Simulation summary

We ran r²SCAN+rVV10 on Sr6PS2Br3 (C2/m) and found that its permittivity at 633 nm (ε1) is 1.3 and its permittivity at 633 nm (ε2) is 0.43. We ran r2SCAN on Ca3Ag8In (R3m) and found that its permittivity at 633 nm (ε1) is -13 and its permittivity at 633 nm (ε2) is 9.9. We ran r2SCAN on CaPt3Al5 (Cmcm) and found that its permittivity at 633 nm (ε1) is -12 and its permittivity at 633 nm (ε2) is 13. When Sr2Zn6Ge3 (P-62m) is calculated with r2SCAN, the permittivity at 633 nm (ε1) is 16 and the permittivity at 633 nm (ε2) is 19. We ran r2SCAN on ScPtIn4 (Cmcm) and found that its permittivity at 633 nm (ε1) is -2.6 and its permittivity at 633 nm (ε2) is 33. We ran r2SCAN on Y3Zn3Al (C2/m) and found that its permittivity at 633 nm (ε1) is -6.5 and its permittivity at 633 nm (ε2) is 12. We ran r²SCAN+rVV10 on Ca2As (Fm-3m) and found that its permittivity at 633 nm (ε1) is 3.6 and its permittivity at 633 nm (ε2) is 3.9. We ran r2SCAN on RuRh6Zn (P4/mmm) and found that its permittivity at 633 nm (ε1) is -34 and its permittivity at 633 nm (ε2) is 37. We ran r²SCAN+rVV10 on SrCa2P (R-3m) and found that its permittivity at 633 nm (ε1) is -1.1 and its permittivity at 633 nm (ε2) is 4.4. When TiCo3Ga2 (P4/mmm) is calculated with r2SCAN, the permittivity at 633 nm (ε1) is 12 and the permittivity at 633 nm (ε2) is 21. We ran r2SCAN on Mn5GaS8 (F-43m) and found that its permittivity at 633 nm (ε1) is 3.0 and its permittivity at 633 nm (ε2) is 4.0. When Mg3Pt4In (I4/mmm) is calculated with r2SCAN, the permittivity at 633 nm (ε1) is -5.8 and the permittivity at 633 nm (ε2) is 15.